DFT results

crystal & symmetry & method & result \\
\hline
monoclinic Ti$_5$TaC$_6$ & C2/m, no. 12 & r²SCAN & elastic modulus c$_{46}$ 4.8 GPa \\
tetragonal KAg$_2$PS$_4$ & I-42m, no. 121 & r²SCAN & elastic modulus c$_{11}$ 72.5 GPa; elastic modulus c$_{12}$ 48.4 GPa; elastic modulus c$_{13}$ 34.0 GPa; elastic modulus c$_{33}$ 38.7 GPa; elastic modulus c$_{44}$ 16.4 GPa; elastic modulus c$_{66}$ 25.8 GPa \\
triclinic C$_{12}$H$_{21}$NO$_4$ & P1, no. 1 & r2SCAN+rVV10 & elastic modulus c$_{11}$ 14.1 GPa; elastic modulus c$_{12}$ 7.2 GPa; elastic modulus c$_{13}$ 7.3 GPa; elastic modulus c$_{22}$ 26.5 GPa; elastic modulus c$_{23}$ 4.4 GPa; elastic modulus c$_{33}$ 21.0 GPa \\
rhombohedral Pr$_5$Co$_2$B$_6$ & R-3m, no. 166 & r²SCAN & elastic modulus c$_{11}$ 227 GPa; elastic modulus c$_{12}$ 47.8 GPa; elastic modulus c$_{13}$ 37.9 GPa; elastic modulus c$_{33}$ 123 GPa; elastic modulus c$_{44}$ 45.0 GPa; elastic modulus c$_{14}$ 1.6 GPa \\
Pt6B & Fddd & r²SCAN & elastic modulus c$_{44}$ 17.4 GPa; elastic modulus c$_{55}$ 38.5 GPa; elastic modulus c$_{66}$ 35.3 GPa \\
Bi4Ti3O12 & C2/m & r²SCAN & elastic modulus c$_{44}$ 21.4 GPa; elastic modulus c$_{55}$ 72.1 GPa; elastic modulus c$_{66}$ 61.0 GPa; elastic modulus c$_{15}$ -38.2 GPa; elastic modulus c$_{25}$ -31.8 GPa; elastic modulus c$_{35}$ -38.1 GPa \\
cubic V$_6$NiGe & Pm-3, no. 200 & r²SCAN & elastic modulus c$_{11}$ 358 GPa; elastic modulus c$_{12}$ 121 GPa; elastic modulus c$_{44}$ 85.6 GPa \\
rhombohedral CsAlSbH & R3m, no. 160 & r2SCAN+rVV10 & elastic modulus c$_{11}$ 60.9 GPa; elastic modulus c$_{12}$ 24.9 GPa; elastic modulus c$_{13}$ 12.3 GPa; elastic modulus c$_{33}$ 48.6 GPa; elastic modulus c$_{44}$ 17.2 GPa; elastic modulus c$_{14}$ 2.6 GPa \\